Computed values

TaPd2Pt4 (C2/m) was studied in DFT-r2SCAN, where its mean atoms-in-molecules (AIM) charge on Ta equals 1.79 e, its mean atoms-in-molecules (AIM) charge on Pd equals -0.22 e and its mean atoms-in-molecules (AIM) charge on Pt equals -0.34 e.
Within r2SCAN+rVV10, C14H26Cu2N4O10 (#2) is found to have a mean atoms-in-molecules (AIM) charge on N of -1.13 e, a mean atoms-in-molecules (AIM) charge on H of 0.26 e, a mean atoms-in-molecules (AIM) charge on Cu of 1.19 e, a mean atoms-in-molecules (AIM) charge on C of 0.58 e and a mean atoms-in-molecules (AIM) charge on O of -1.26 e.
Within DFT-r2SCAN, RuMo2Nb3 (#65) is found to have a mean atoms-in-molecules (AIM) charge on Nb of 0.80 e, a mean atoms-in-molecules (AIM) charge on Mo of -0.56 e and a mean atoms-in-molecules (AIM) charge on Ru of -1.28 e.
CrTeSe (#11) was studied in r2SCAN+rVV10, where its mean atoms-in-molecules (AIM) charge on Cr equals 1.08 e, its mean atoms-in-molecules (AIM) charge on Te equals -0.37 e and its mean atoms-in-molecules (AIM) charge on Se equals -0.70 e.
Ag5SiS4 (#59) was studied in DFT-r2SCAN, where its mean atoms-in-molecules (AIM) charge on Ag equals 0.34 e, its mean atoms-in-molecules (AIM) charge on Si equals 2.64 e and its mean atoms-in-molecules (AIM) charge on S equals -1.08 e.
Ba3Cs2I8 (#12) was studied in r2SCAN+rVV10, where its mean atoms-in-molecules (AIM) charge on Cs equals 0.84 e, its mean atoms-in-molecules (AIM) charge on Ba equals 1.51 e and its mean atoms-in-molecules (AIM) charge on I equals -0.78 e.
NiScP (#11) was studied in DFT-r2SCAN, where its mean atoms-in-molecules (AIM) charge on Sc equals 1.57 e, its mean atoms-in-molecules (AIM) charge on Ni equals -0.20 e and its mean atoms-in-molecules (AIM) charge on P equals -1.36 e.
Within DFT-r2SCAN, Al3Pt2MgLa2 (#8) is found to have a mean atoms-in-molecules (AIM) charge on La of 1.39 e, a mean atoms-in-molecules (AIM) charge on Mg of 1.33 e, a mean atoms-in-molecules (AIM) charge on Pt of -3.61 e and a mean atoms-in-molecules (AIM) charge on Al of 1.04 e.
Within DFT-r2SCAN, Yb(IO3)3 (P21/c) is found to have a mean atoms-in-molecules (AIM) charge on Yb of 2.28 e, a mean atoms-in-molecules (AIM) charge on I of 2.74 e and a mean atoms-in-molecules (AIM) charge on O of -1.17 e.
Within DFT-r2SCAN, Hf2YP3 (#164) is found to have a mean atoms-in-molecules (AIM) charge on Y of 1.78 e, a mean atoms-in-molecules (AIM) charge on Hf of 1.83 e and a mean atoms-in-molecules (AIM) charge on P of -1.81 e.
Within r2SCAN+rVV10, Cs2Se2 (Pbam) is found to have a mean atoms-in-molecules (AIM) charge on Cs of 0.76 e and a mean atoms-in-molecules (AIM) charge on Se of -0.76 e.
SnAgRb2Br5 (#36) was studied in r2SCAN+rVV10, where its mean atoms-in-molecules (AIM) charge on Rb equals 0.84 e, its mean atoms-in-molecules (AIM) charge on Ag equals 0.46 e, its mean atoms-in-molecules (AIM) charge on Sn equals 1.19 e and its mean atoms-in-molecules (AIM) charge on Br equals -0.67 e.
Within DFT-r2SCAN, PtZr3C (#63) is found to have a mean atoms-in-molecules (AIM) charge on Zr of 1.53 e, a mean atoms-in-molecules (AIM) charge on Pt of -2.37 e and a mean atoms-in-molecules (AIM) charge on C of -2.22 e.
Within DFT-r2SCAN, GaRh5Ti2 (#55) is found to have a mean atoms-in-molecules (AIM) charge on Ti of 1.55 e, a mean atoms-in-molecules (AIM) charge on Rh of -0.70 e and a mean atoms-in-molecules (AIM) charge on Ga of 0.41 e.
Yb2AlGe3 (Pnma) was studied in DFT-r2SCAN, where its mean atoms-in-molecules (AIM) charge on Yb equals 1.40 e, its mean atoms-in-molecules (AIM) charge on Al equals 1.55 e and its mean atoms-in-molecules (AIM) charge on Ge equals -1.45 e.
Within DFT-r2SCAN, Zn3Mg2Sr (#63) is found to have a mean atoms-in-molecules (AIM) charge on Sr of 1.37 e, a mean atoms-in-molecules (AIM) charge on Mg of 1.40 e and a mean atoms-in-molecules (AIM) charge on Zn of -1.39 e.
Within r2SCAN+rVV10, CsTlO (C2/m) is found to have a mean atoms-in-molecules (AIM) charge on Cs of 0.77 e, a mean atoms-in-molecules (AIM) charge on Tl of 0.47 e and a mean atoms-in-molecules (AIM) charge on O of -1.24 e.
Within DFT-r2SCAN, In2MgCa2 (#127) is found to have a mean atoms-in-molecules (AIM) charge on Ca of 1.34 e, a mean atoms-in-molecules (AIM) charge on Mg of 1.05 e and a mean atoms-in-molecules (AIM) charge on In of -1.86 e.
NpScKCl6 (#15) was studied in r2SCAN+U, where its mean atoms-in-molecules (AIM) charge on K equals 0.88 e, its mean atoms-in-molecules (AIM) charge on Sc equals 1.72 e, its mean atoms-in-molecules (AIM) charge on Np equals 1.98 e and its mean atoms-in-molecules (AIM) charge on Cl equals -0.76 e.
Within DFT-r2SCAN, IrScB4 (#55) is found to have a mean atoms-in-molecules (AIM) charge on Sc of 1.73 e, a mean atoms-in-molecules (AIM) charge on Ir of -0.41 e and a mean atoms-in-molecules (AIM) charge on B of -0.33 e.
Within DFT-r2SCAN, AlTi2HfC (#123) is found to have a mean atoms-in-molecules (AIM) charge on Hf of 1.24 e, a mean atoms-in-molecules (AIM) charge on Ti of 1.25 e, a mean atoms-in-molecules (AIM) charge on Al of -1.32 e and a mean atoms-in-molecules (AIM) charge on C of -2.41 e.
AlMg4Ba (#51) was studied in DFT-r2SCAN, where its mean atoms-in-molecules (AIM) charge on Ba equals 1.04 e, its mean atoms-in-molecules (AIM) charge on Mg equals 0.65 e and its mean atoms-in-molecules (AIM) charge on Al equals -3.64 e.
Sc2O2IBr (#12) was studied in r2SCAN+rVV10, where its mean atoms-in-molecules (AIM) charge on Sc equals 2.03 e, its mean atoms-in-molecules (AIM) charge on O equals -1.36 e, its mean atoms-in-molecules (AIM) charge on I equals -0.66 e and its mean atoms-in-molecules (AIM) charge on Br equals -0.70 e.
Sr2AgAu (Pmc21) was studied in DFT-r2SCAN, where its mean atoms-in-molecules (AIM) charge on Sr equals 1.32 e, its mean atoms-in-molecules (AIM) charge on Ag equals -1.13 e and its mean atoms-in-molecules (AIM) charge on Au equals -1.50 e.
Within r2SCAN+rVV10, Ag2BaTe2 (#62) is found to have a mean atoms-in-molecules (AIM) charge on Ag of 0.08 e, a mean atoms-in-molecules (AIM) charge on Ba of 1.41 e and a mean atoms-in-molecules (AIM) charge on Te of -0.78 e.
Mg9CaBa2 (#166) was studied in DFT-r2SCAN, where its mean atoms-in-molecules (AIM) charge on Ba equals 0.91 e, its mean atoms-in-molecules (AIM) charge on Ca equals 1.34 e and its mean atoms-in-molecules (AIM) charge on Mg equals -0.35 e.
Within r2SCAN+rVV10, TlAsO2 (#9) is found to have a mean atoms-in-molecules (AIM) charge on Tl of 0.74 e, a mean atoms-in-molecules (AIM) charge on As of 1.74 e and a mean atoms-in-molecules (AIM) charge on O of -1.24 e.
Within DFT-r2SCAN, Sn3Rh4Y (#166) is found to have a mean atoms-in-molecules (AIM) charge on Y of 1.72 e, a mean atoms-in-molecules (AIM) charge on Rh of -0.83 e and a mean atoms-in-molecules (AIM) charge on Sn of 0.53 e.
ZrLi2Br6 (#162) was studied in r2SCAN+rVV10, where its mean atoms-in-molecules (AIM) charge on Li equals 0.91 e, its mean atoms-in-molecules (AIM) charge on Zr equals 2.28 e and its mean atoms-in-molecules (AIM) charge on Br equals -0.68 e.
Ir3MnCa2Si4 (#115) was studied in DFT-r2SCAN, where its mean atoms-in-molecules (AIM) charge on Ca equals 1.41 e, its mean atoms-in-molecules (AIM) charge on Mn equals 0.50 e, its mean atoms-in-molecules (AIM) charge on Ir equals -2.11 e and its mean atoms-in-molecules (AIM) charge on Si equals 0.75 e.
Cu4Zr3Hf (#8) was studied in DFT-r2SCAN, where its mean atoms-in-molecules (AIM) charge on Hf equals 1.23 e, its mean atoms-in-molecules (AIM) charge on Zr equals 1.26 e and its mean atoms-in-molecules (AIM) charge on Cu equals -1.26 e.
Within DFT-r2SCAN, HfTi2Fe4As4 (Pm) is found to have a mean atoms-in-molecules (AIM) charge on Hf of 1.57 e, a mean atoms-in-molecules (AIM) charge on Ti of 1.36 e, a mean atoms-in-molecules (AIM) charge on Fe of 0.15 e and a mean atoms-in-molecules (AIM) charge on As of -1.22 e.